Calculated properties

SrZn2(AsO4)2 (P21/c), As vacancy, site 4e at 0.45 0.7 0.06 by r2SCAN with HSE06 band edges => charge-state transition level (0/-1) referenced to the VBM 2.83 eV, charge-state transition level (0/-1) under the CBM 2.25 eV, charge-state transition level (-1/-2) referenced to the VBM 3.45 eV, charge-state transition level (-1/-2) under the CBM 1.62 eV, charge-state transition level (-2/-3) referenced to the VBM 3.77 eV, charge-state transition level (-2/-3) under the CBM 1.30 eV
In2AlN3 (#36), Si_Al defect by r2SCAN with HSE06 band edges (remark: Its formation energy is below zero at every Fermi level, so either the crystal takes up this defect in bulk, or a competing phase that would limit it isn't listed) => charge-state transition level (+1/0) referenced to the VBM 2.04 eV, charge-state transition level (+1/0) under the CBM 0.02 eV
Li3NbO4 (#13), Li_i defect by DD-RSH-CAM (remark: further charges may be stable) => charge-state transition level (+1/0) referenced to the VBM 5.60 eV, charge-state transition level (+1/0) under the CBM 1.44 eV
Pb4Zr3TiO12 (#1), Ti_Zr defect, Wyck. 1a, frac. coords. 0.14 0.69 0.37 by r2SCAN with HSE06 band edges => charge-state transition level (0/-1) referenced to the VBM 3.48 eV, charge-state transition level (0/-1) under the CBM 0.49 eV, charge-state transition level (-1/-2) referenced to the VBM 3.60 eV, charge-state transition level (-1/-2) under the CBM 0.37 eV
Y2WO6 (#19), N_O defect, Wyck. 4a, frac. coords. 0.18 0.64 0.82 by HSE06 hybrid DFT (remark: further charges may be stable) => charge-state transition level (+3/+2) referenced to the VBM 1.25 eV, charge-state transition level (+3/+2) under the CBM 3.74 eV, charge-state transition level (+2/+1) referenced to the VBM 1.83 eV, charge-state transition level (+2/+1) under the CBM 3.16 eV, charge-state transition level (+1/-1) referenced to the VBM 2.11 eV, charge-state transition level (+1/-1) under the CBM 2.88 eV
MgCd2S3 (#44), S_i defect by HSE06 hybrid DFT => charge-state transition level (+2/+1) referenced to the VBM 0.01 eV, charge-state transition level (+2/+1) under the CBM 2.77 eV, charge-state transition level (+1/0) referenced to the VBM 0.63 eV, charge-state transition level (+1/0) under the CBM 2.15 eV
ferroelectric orthorhombic ZrO2, As_i defect by r2SCAN with HSE06 band edges (remark: further charges may be stable) => charge-state transition level (+1/-3) referenced to the VBM 3.66 eV, charge-state transition level (+1/-3) under the CBM 1.83 eV
CaTe3O8 (#15), V_Te defect, on the 8f position with (x, y, z) = (0.22, 0.09, 0.86) by r2SCAN with HSE06 band edges (remark: further charges may be stable) => charge-state transition level (+4/0) referenced to the VBM 0.61 eV, charge-state transition level (+4/0) under the CBM 3.09 eV, charge-state transition level (0/-2) referenced to the VBM 1.45 eV, charge-state transition level (0/-2) under the CBM 2.24 eV, charge-state transition level (-2/-3) referenced to the VBM 1.81 eV, charge-state transition level (-2/-3) under the CBM 1.89 eV
MgZnSe2 (#31), Zn_Se defect, Wyck. 2a, frac. coords. 0 0.43 0.13 by DD-RSH-CAM => charge-state transition level (+2/+1) referenced to the VBM 2.05 eV, charge-state transition level (+2/+1) under the CBM 1.77 eV, charge-state transition level (+1/0) referenced to the VBM 2.57 eV, charge-state transition level (+1/0) under the CBM 1.24 eV, charge-state transition level (0/-1) referenced to the VBM 3.08 eV, charge-state transition level (0/-1) under the CBM 0.73 eV
orthorhombic CaZrO3 (#62), Fe_Zr defect by r2SCAN with HSE06 band edges => charge-state transition level (-1/-2) referenced to the VBM 4.15 eV, charge-state transition level (-1/-2) under the CBM 1.49 eV
hafnon (HfSiO4), V_Hf-F_O pair by HSE06 hybrid DFT (remark: the host may rearrange around F_O–v_Hf(+2); a lower state of F_O–v_Hf(+2) may be missing; the host may rearrange around F_O–v_Hf(+1)) => charge-state transition level (+2/+1) referenced to the VBM 0.85 eV, charge-state transition level (+2/+1) under the CBM 6.39 eV
β-CaB4O7, V_B defect, Wyckoff position 4b at (0.25, 0.82, 0.02) by r2SCAN with HSE06 band edges (remark: further charges may be stable) => charge-state transition level (+3/+2) referenced to the VBM 0.30 eV, charge-state transition level (+3/+2) under the CBM 8.28 eV, charge-state transition level (+2/+1) referenced to the VBM 0.97 eV, charge-state transition level (+2/+1) under the CBM 7.62 eV, charge-state transition level (+1/-1) referenced to the VBM 1.78 eV, charge-state transition level (+1/-1) under the CBM 6.81 eV
Ba2SrSeO6 (Fm-3m), F on O's site by r2SCAN with HSE06 band edges => charge-state transition level (+1/0) referenced to the VBM 2.98 eV, charge-state transition level (+1/0) under the CBM 1.58 eV, charge-state transition level (0/-1) referenced to the VBM 3.11 eV, charge-state transition level (0/-1) under the CBM 1.46 eV
4H-AlN, V_N defect, Wyck. 2a, frac. coords. 0 0 0.31 by r2SCAN with HSE06 band edges => charge-state transition level (0/-1) referenced to the VBM 4.82 eV, charge-state transition level (0/-1) under the CBM 0.49 eV
GaAlP2 (#115), C_P defect by r2SCAN with HSE06 band edges => charge-state transition level (0/-1) referenced to the VBM 0.06 eV, charge-state transition level (0/-1) under the CBM 2.23 eV
IrS2 (Pnma), As on S's site, site 4c at 0.26 0.25 0.68 by r2SCAN with HSE06 band edges => charge-state transition level (0/-1) referenced to the VBM 0.05 eV, charge-state transition level (0/-1) under the CBM 1.08 eV
Ca4LaO(BO3)3 (#8), O_i defect by r2SCAN with HSE06 band edges => charge-state transition level (+1/0) referenced to the VBM 0.64 eV, charge-state transition level (+1/0) under the CBM 5.42 eV, charge-state transition level (0/-2) referenced to the VBM 2.36 eV, charge-state transition level (0/-2) under the CBM 3.70 eV
cubic diamond (C), Si_C-P_C pair by r2SCAN meta-GGA => charge-state transition level (+1/-1) referenced to the VBM 4.08 eV
Cd3ZnS4 (#215), S_Zn defect by r2SCAN with HSE06 band edges => charge-state transition level (-1/-2) referenced to the VBM 2.09 eV, charge-state transition level (-1/-2) under the CBM 0.24 eV
RbI3 (#62), V_I defect, direct coordinates 0.34 0.25 0.35, Wyckoff symbol 4c by r2SCAN+rVV10 with HSE06 band edges (remark: From another starting structure this defect rearranged the whole cell, so a lower form exists, its energies are upper limits, and its levels may be wrong) => charge-state transition level (+1/0) referenced to the VBM 0.98 eV, charge-state transition level (+1/0) under the CBM 1.60 eV, charge-state transition level (0/-1) referenced to the VBM 1.28 eV, charge-state transition level (0/-1) under the CBM 1.30 eV
Na3OCl (#221), N_O defect by HSE06 hybrid DFT => charge-state transition level (+1/0) referenced to the VBM 1.24 eV, charge-state transition level (+1/0) under the CBM 2.34 eV, charge-state transition level (0/-1) referenced to the VBM 3.03 eV, charge-state transition level (0/-1) under the CBM 0.55 eV
Sr2Bi2O2Se3 (#12), V_Sr defect by HSE06 hybrid DFT (remark: further charges may be stable) => charge-state transition level (+2/0) referenced to the VBM 0.06 eV, charge-state transition level (+2/0) under the CBM 1.63 eV, charge-state transition level (0/-2) referenced to the VBM 0.22 eV, charge-state transition level (0/-2) under the CBM 1.47 eV
Y3CuGeS7 (P63), Y vacancy by HSE06 hybrid DFT => charge-state transition level (+3/+2) referenced to the VBM 0.10 eV, charge-state transition level (+3/+2) under the CBM 2.76 eV, charge-state transition level (+2/+1) referenced to the VBM 0.17 eV, charge-state transition level (+2/+1) under the CBM 2.69 eV, charge-state transition level (+1/-2) referenced to the VBM 0.73 eV, charge-state transition level (+1/-2) under the CBM 2.13 eV
Ca5Si2N6 (#12), Si_N defect, site multiplicity 4, Wyckoff letter i, coordinates 0.39, 0, 0.58 by HSE06 hybrid DFT => charge-state transition level (+3/0) referenced to the VBM 0.89 eV, charge-state transition level (+3/0) under the CBM 2.83 eV, charge-state transition level (0/-1) referenced to the VBM 1.64 eV, charge-state transition level (0/-1) under the CBM 2.08 eV